Calculated properties

According to r²SCAN, the Au-Ti-Al compound Au2TiAl (Pmmn) has a net magnetic moment of 0.00 μB per atom.